{"formula": "EuPtGe", "sg": "#198", "case": "151Eu Mössbauer spectrum", "xc": "DFT-r2SCAN", "isomer shift at Eu nuclei (EuF₃ standard) [mm/s]": -9.2, "Mössbauer quadrupole coupling of europium [mm/s]": 5.36, "main component V_zz of the EFG tensor at Eu [×10²¹ V/m²]": 4.27, "EFG asymmetry (Eu)": 0.00}
{"formula": "EuNpO₄", "sg": "#15", "case": "151Eu Mössbauer spectrum", "xc": "DFT-r2SCAN", "isomer shift at Eu nuclei (EuF₃ standard) [mm/s]": 0.3}
{"formula": "europium hydride chloride (EuHCl)", "sg": "#129", "case": "151Eu Mössbauer spectrum", "xc": "DFT-r2SCAN", "isomer shift at Eu nuclei (EuF₃ standard) [mm/s]": -12.8, "Mössbauer quadrupole coupling of europium [mm/s]": 2.12, "main component V_zz of the EFG tensor at Eu [×10²¹ V/m²]": 1.69, "EFG asymmetry (Eu)": 0.00}